First-principles data

With r2SCAN shifted to the HSE06 gap, we obtain for Na2PtF6 (P321) a RI at 589 nm (polarization ⊥ c) of 1.54 and a real part of the refractive index for E ∥ c at 589 nm of 1.52. As measured, it has a refractive index of 1.469 (single crystal, middle principal value) and a refractive index of 1.448 (single crystal, least principal value).

Calculations on Li6PS5I (Cc) with r2SCAN shifted to the HSE06 gap yield a refractive index at 589 nm nearly normal to the bc plane of 2.03, a principal index of refraction at λ = 589 nm with vibration direction 9° from c of 2.04 and a refractive index nb at 589 nm of 2.05.

Calculations on monoclinic CaMgTi2O6 (C2/c, no. 15) with r2SCAN shifted to the HSE06 gap yield a principal index of refraction at λ = 589 nm with vibration direction 15° from c of 1.87, a refractive index nb at 589 nm of 1.97 and a principal refractive index at 589 nm (31° from a) of 2.00.

With r2SCAN+rVV10 shifted to the HSE06 gap, we obtain for monoclinic KLaSiSe4 (P2_1, no. 4) a refractive index at 589 nm for light polarized nearly perpendicular to the ab plane of 2.39, a refractive index nb at 589 nm of 2.47 and a principal refractive index at 589 nm (6° from a) of 2.51.

Calculations on tetragonal Li2GeMoN4 (I-4, no. 82) with r2SCAN shifted to the HSE06 gap yield a RI at 589 nm (polarization ⊥ c) of 2.51 and a real part of the refractive index for E ∥ c at 589 nm of 2.60.

Calculations on monoclinic NaAlTi3O8 (Cm, no. 8) with r2SCAN shifted to the HSE06 gap yield a refractive index nb at 589 nm of 2.15, a principal refractive index at 589 nm (8° from a) of 2.16 and a refractive index at 589 nm for light polarized nearly perpendicular to the ab plane of 2.22.

Calculations on C14H16N2S4 (C2/c) with r2SCAN+rVV10 shifted to the HSE06 gap yield a principal index of refraction at λ = 589 nm with vibration direction 10° from c of 1.80, a refractive index nb at 589 nm of 1.92 and a principal refractive index at 589 nm (14° from a) of 1.97.

With r2SCAN+rVV10 shifted to the HSE06 gap, we obtain for Rb4Pr3NpS8 (R-3m) a RI at 589 nm (polarization ⊥ c) of 2.51 and a real part of the refractive index for E ∥ c at 589 nm of 2.15.

Calculations on HfZr2Ni4Bi4 (I-42m) with r2SCAN shifted to the HSE06 gap yield a RI at 589 nm (polarization ⊥ c) of 5.66 and a real part of the refractive index for E ∥ c at 589 nm of 5.16.

With r2SCAN+rVV10 shifted to the HSE06 gap, we obtain for triclinic C24H24MnN6O4 (P-1, no. 2) a principal index of refraction at λ = 589 nm with vibration direction 45° from c of 1.62, a 589 nm refractive index along an indicatrix axis inclined at 10° to b of 1.84 and a principal refractive index at 589 nm (44° from a) of 1.87.

Calculations on Cs2TiPo3O12 (R-3m) with r2SCAN shifted to the HSE06 gap yield a RI at 589 nm (polarization ⊥ c) of 2.64 and a real part of the refractive index for E ∥ c at 589 nm of 2.87.

With r2SCAN shifted to the HSE06 gap, we obtain for monoclinic Zr2CoRhBi2 (Pm, no. 6) a refractive index nb at 589 nm of 5.88, a principal refractive index at 589 nm (9° from a) of 5.93 and a refractive index at 589 nm for light polarized nearly perpendicular to the ab plane of 6.03.

With r2SCAN shifted to the HSE06 gap, we obtain for triclinic Ba2Zn7F18 (P-1, no. 2) a 589 nm refractive index along an indicatrix axis inclined at 33° to b of 1.52, a principal index of refraction at λ = 589 nm with vibration direction 56° from c of 1.53 and a principal refractive index at 589 nm (32° from a) of 1.53.

With r2SCAN+rVV10 shifted to the HSE06 gap, we obtain for monoclinic C16H16NOP (P2_1, no. 4) a real part of the refractive index for E ∥ c at 589 nm of 1.79, a refractive index nb at 589 nm of 1.84 and a RI (589 nm, ⊥ bc plane) of 2.02.

Calculations on monoclinic In(SeO3)F (P2_1/m, no. 11) with r2SCAN shifted to the HSE06 gap yield a refractive index at 589 nm nearly normal to the bc plane of 1.67, a refractive index nb at 589 nm of 1.81 and a principal index of refraction at λ = 589 nm with vibration direction 6° from c of 1.88.

With r2SCAN shifted to the HSE06 gap, we obtain for tetragonal NdCuOSe (P4/nmm, no. 129) a RI at 589 nm (polarization ⊥ c) of 2.81 and a real part of the refractive index for E ∥ c at 589 nm of 2.65.

Calculations on CsAgH2I4 (I222) with r2SCAN+rVV10 shifted to the HSE06 gap yield an a-axis refractive index at 589 nm of 2.21, a refractive index nb at 589 nm of 2.09 and a real part of the refractive index for E ∥ c at 589 nm of 1.88.

Calculations on monoclinic Rb2LiBO3 (C2, no. 5) with r2SCAN shifted to the HSE06 gap yield a principal refractive index at 589 nm (42° from a) of 1.61, a refractive index nb at 589 nm of 1.63 and a principal index of refraction at λ = 589 nm with vibration direction 30° from c of 1.64.

With r2SCAN+rVV10 shifted to the HSE06 gap, we obtain for trigonal AlSiTe3 (P-31m, no. 162) a RI at 589 nm (polarization ⊥ c) of 4.07 and a real part of the refractive index for E ∥ c at 589 nm of 3.24.

With r2SCAN+rVV10 shifted to the HSE06 gap, we obtain for NbP4S10Cl5 (P-1) a principal index of refraction at λ = 589 nm with vibration direction 52° from c of 2.47, a 589 nm refractive index along an indicatrix axis inclined at 51° to b of 2.55 and a principal refractive index at 589 nm (12° from a) of 2.60.

Calculations on orthorhombic Cs2InP (Amm2, no. 38) with r2SCAN+rVV10 shifted to the HSE06 gap yield an a-axis refractive index at 589 nm of 3.31, a refractive index nb at 589 nm of 2.08 and a real part of the refractive index for E ∥ c at 589 nm of 2.78.

With r2SCAN+rVV10 shifted to the HSE06 gap, we obtain for monoclinic LiTlSnS2 (C2/m, no. 12) a RI (589 nm, ⊥ bc plane) of 3.32, a refractive index nb at 589 nm of 3.47 and a real part of the refractive index for E ∥ c at 589 nm of 3.87.

Calculations on NpS2Br2 (C2/m) with r2SCAN+rVV10 shifted to the HSE06 gap yield a principal index of refraction at λ = 589 nm with vibration direction 7° from c of 2.39, a refractive index at 589 nm nearly normal to the bc plane of 2.50 and a 589 nm refractive index along an indicatrix axis inclined at 4° to b of 3.04.

With r2SCAN+rVV10 shifted to the HSE06 gap, we obtain for tetragonal Mg2HgZn2Se5 (I-4m2, no. 119) a RI at 589 nm (polarization ⊥ c) of 2.76 and a real part of the refractive index for E ∥ c at 589 nm of 2.69.

With r2SCAN+rVV10 shifted to the HSE06 gap, we obtain for orthorhombic BaBi2S4 (Cmcm, no. 63) an a-axis refractive index at 589 nm of 4.17, a refractive index nb at 589 nm of 3.55 and a real part of the refractive index for E ∥ c at 589 nm of 3.53.

With r2SCAN+rVV10 shifted to the HSE06 gap, we obtain for triclinic CsLiNpBr5 (P-1, no. 2) a principal index of refraction at λ = 589 nm with vibration direction 17° from c of 1.77, a 589 nm refractive index along an indicatrix axis inclined at 32° to b of 1.78 and a principal refractive index at 589 nm (55° from a) of 1.81.

With r2SCAN+rVV10 shifted to the HSE06 gap, we obtain for triclinic C19H14O3 (P-1, no. 2) a 589 nm refractive index along an indicatrix axis inclined at 27° to b of 1.66, a principal index of refraction at λ = 589 nm with vibration direction 15° from c of 1.98 and a principal refractive index at 589 nm (41° from a) of 2.15.

With r2SCAN shifted to the HSE06 gap, we obtain for Tutton salt Rb2Mg(SO4)2·6H2O a refractive index at 589 nm nearly normal to the bc plane of 1.49, a refractive index nb at 589 nm of 1.50 and a principal index of refraction at λ = 589 nm with vibration direction 5° from c of 1.50. In experiments on it, the refractive index is 1.4672 (at 589 nm, least principal value, 298 K).

Calculations on orthorhombic K3BiP2S8 (P2_12_12_1, no. 19) with r2SCAN shifted to the HSE06 gap + spin-orbit coupling yield an a-axis refractive index at 589 nm of 2.41, a refractive index nb at 589 nm of 2.37 and a real part of the refractive index for E ∥ c at 589 nm of 2.49.

With r2SCAN shifted to the HSE06 gap, we obtain for orthorhombic Na2RuH6 (Cmcm, no. 63) an a-axis refractive index at 589 nm of 2.28, a refractive index nb at 589 nm of 2.19 and a real part of the refractive index for E ∥ c at 589 nm of 2.43.

Calculations on tetragonal K4VS4 (P4_2/nmc, no. 137) with r2SCAN+rVV10 shifted to the HSE06 gap yield a RI at 589 nm (polarization ⊥ c) of 2.03 and a real part of the refractive index for E ∥ c at 589 nm of 2.11.

Calculations on C11H9F2N3O (P-1) with r2SCAN+rVV10 shifted to the HSE06 gap yield a 589 nm refractive index along an indicatrix axis inclined at 39° to b of 1.54, a principal refractive index at 589 nm (9° from a) of 1.80 and a principal index of refraction at λ = 589 nm with vibration direction 15° from c of 1.90.